Calculations on tetragonal BaIn6Sb2 (P4/mmm, #123) with DFT (r2SCAN) yield a volume of 30.0 Å³/atom.